First-principles data

We ran DFT (r2SCAN) on MgZrO3 (magnesium zirconium oxide) (R3c) and found that its absolute value of the nuclear quadrupole coupling constant of zirconium is 23.4 MHz, its Zr NQR frequency ν_NQR (highest line) is 7.02 MHz, its O-site Vzz is -1.65 ×10²¹ V/m², its quadrupole asymmetry parameter for oxygen is 0.10, its absolute value of the nuclear quadrupole coupling constant of oxygen is 1.02 MHz and its O NQR frequency ν_NQR (highest line) is 0.305 MHz.

We ran DFT (r2SCAN) on Cr4ZnAlC2 (P-6m2) and found that its absolute value of the nuclear quadrupole coupling constant of aluminum is 11.8 MHz, its Al NQR frequency ν_NQR (highest line) is 3.53 MHz, its C-site Vzz is 0.53 ×10²¹ V/m² and its quadrupole asymmetry parameter for carbon is 0.26.

We ran DFT (r2SCAN) on ScMgCu4Al2 (P4/mmm) and found that its absolute value of the nuclear quadrupole coupling constant of magnesium is 1.11 MHz, its Mg NQR frequency ν_NQR (highest line) is 0.333 MHz, its Cu-site Vzz is -0.50 ×10²¹ V/m², its quadrupole asymmetry parameter for copper is 0.40, its absolute value of the nuclear quadrupole coupling constant of copper is 2.67 MHz and its Cu NQR frequency ν_NQR (highest line) is 1.37 MHz.

When intermetallic MgInSn (I4mm) is calculated with DFT (r2SCAN), the absolute value of the nuclear quadrupole coupling constant of indium is 11.7 MHz, the In NQR frequency ν_NQR (highest line) is 1.95 MHz, the Sn-site Vzz is -4.98 ×10²¹ V/m² and the quadrupole asymmetry parameter for tin is 0.00.

We ran DFT (r2SCAN) on MgIrSb (magnesium iridium antimonide) (Pnma) and found that its absolute value of the nuclear quadrupole coupling constant of antimony is 169 MHz and its Sb NQR frequency ν_NQR (highest line) is 47.7 MHz.

We ran DFT (r2SCAN) on CuAc2P2O (C2/m) and found that its absolute value of the nuclear quadrupole coupling constant of oxygen is 0.260 MHz and its O NQR frequency ν_NQR (highest line) is 0.069 MHz.

We ran DFT (r2SCAN) on intermetallic TaMn2Fe5 (I4/mmm) and found that its absolute value of the nuclear quadrupole coupling constant of manganese is 14.4 MHz and its Mn NQR frequency ν_NQR (highest line) is 4.33 MHz.

When intermetallic ScZn2In (Ama2) is calculated with DFT (r2SCAN), the absolute value of the nuclear quadrupole coupling constant of indium is 171 MHz and the In NQR frequency ν_NQR (highest line) is 26.6 MHz.

When Pd8GeSb2 (C2/m) is calculated with DFT (r2SCAN), the absolute value of the nuclear quadrupole coupling constant of antimony is 47.4 MHz and the Sb NQR frequency ν_NQR (highest line) is 13.7 MHz.

When intermetallic Pd2GaBi (Pmmn) is calculated with DFT (r2SCAN), the absolute value of the nuclear quadrupole coupling constant of gallium is 23.1 MHz, the Ga NQR frequency ν_NQR (highest line) is 12.9 MHz, the Bi-site Vzz is -9.98 ×10²¹ V/m², the quadrupole asymmetry parameter for bismuth is 0.02, the absolute value of the nuclear quadrupole coupling constant of bismuth is 102 MHz and the Bi NQR frequency ν_NQR (highest line) is 17.0 MHz.

When LaBeThN3 (P21/m) is calculated with DFT (r2SCAN), the absolute value of the nuclear quadrupole coupling constant of beryllium is 0.876 MHz, the Be NQR frequency ν_NQR (highest line) is 0.440 MHz, the Th-site Vzz is -61.5 ×10²¹ V/m², the quadrupole asymmetry parameter for thorium is 0.59, the absolute value of the nuclear quadrupole coupling constant of thorium is 4624 MHz and the Th NQR frequency ν_NQR (highest line) is 1310 MHz.

When LaMnGe3 (I4mm) is calculated with DFT (r2SCAN), the absolute value of the nuclear quadrupole coupling constant of manganese is 9.53 MHz and the Mn NQR frequency ν_NQR (highest line) is 2.75 MHz.

When intermetallic LaPd2Ag3 (P6/mmm) is calculated with DFT (r2SCAN), the absolute value of the nuclear quadrupole coupling constant of palladium is 110 MHz, the Pd NQR frequency ν_NQR (highest line) is 33.1 MHz, the Ag-site Vzz is 10.6 ×10²¹ V/m² and the quadrupole asymmetry parameter for silver is 0.64.

We ran DFT (r2SCAN) on MgZnSi (magnesium zinc silicide) (Pnma) and found that its absolute value of the nuclear quadrupole coupling constant of zinc is 4.85 MHz, its Zn NQR frequency ν_NQR (highest line) is 1.38 MHz, its Si-site Vzz is 1.56 ×10²¹ V/m² and its quadrupole asymmetry parameter for silicon is 0.90.

When (C4N2S6F4)(AsF6)2 (P-1) is calculated with r²SCAN+rVV10, the absolute value of the nuclear quadrupole coupling constant of nitrogen is 3.65 MHz and the N NQR frequency ν_NQR (highest line) is 3.02 MHz.

When BaNiSi (barium nickel silicide) (Cmce) is calculated with DFT (r2SCAN), the absolute value of the nuclear quadrupole coupling constant of nickel is 5.24 MHz, the Ni NQR frequency ν_NQR (highest line) is 2.98 MHz, the Si-site Vzz is -5.24 ×10²¹ V/m² and the quadrupole asymmetry parameter for silicon is 0.73.

When FrAs4O6Br (P6/mmm) is calculated with r²SCAN+rVV10, the absolute value of the nuclear quadrupole coupling constant of bromine is 3.17 MHz and the Br NQR frequency ν_NQR (highest line) is 1.58 MHz.

We ran DFT (r2SCAN) on intermetallic IrCu2Zn (P4/mmm) and found that its absolute value of the nuclear quadrupole coupling constant of zinc is 17.0 MHz and its Zn NQR frequency ν_NQR (highest line) is 5.11 MHz.

When ZrAg2Zn (P4mm) is calculated with DFT (r2SCAN), the absolute value of the nuclear quadrupole coupling constant of zinc is 0.747 MHz and the Zn NQR frequency ν_NQR (highest line) is 0.224 MHz.

When intermetallic MgZrCo (Cmcm) is calculated with DFT (r2SCAN), the absolute value of the nuclear quadrupole coupling constant of zirconium is 16.0 MHz, the Zr NQR frequency ν_NQR (highest line) is 4.69 MHz, the Co-site Vzz is 5.80 ×10²¹ V/m², the quadrupole asymmetry parameter for cobalt is 0.35, the absolute value of the nuclear quadrupole coupling constant of cobalt is 58.9 MHz and the Co NQR frequency ν_NQR (highest line) is 12.5 MHz.

We ran DFT (r2SCAN) on TaNbNi2B2 (Amm2) and found that its absolute value of the nuclear quadrupole coupling constant of niobium is 19.3 MHz and its Nb NQR frequency ν_NQR (highest line) is 3.22 MHz.

We ran DFT (r2SCAN) on intermetallic Ba2CaPt4Ga3 (P-4m2) and found that its absolute value of the nuclear quadrupole coupling constant of calcium is 3.04 MHz and its Ca NQR frequency ν_NQR (highest line) is 0.651 MHz.

When HfGeO4 (I41/a) is calculated with DFT (r2SCAN), the absolute value of the nuclear quadrupole coupling constant of germanium is 39.4 MHz, the Ge NQR frequency ν_NQR (highest line) is 6.56 MHz, the O-site Vzz is 9.18 ×10²¹ V/m², the quadrupole asymmetry parameter for oxygen is 0.56, the absolute value of the nuclear quadrupole coupling constant of oxygen is 5.68 MHz and the O NQR frequency ν_NQR (highest line) is 1.62 MHz.

When intermetallic NbMnCoIr (Pmmm) is calculated with DFT (r2SCAN), the absolute value of the nuclear quadrupole coupling constant of manganese is 14.8 MHz, the Mn NQR frequency ν_NQR (highest line) is 4.41 MHz, the Co-site Vzz is 1.60 ×10²¹ V/m², the absolute value of the nuclear quadrupole coupling constant of cobalt is 16.2 MHz and the Co NQR frequency ν_NQR (highest line) is 3.47 MHz.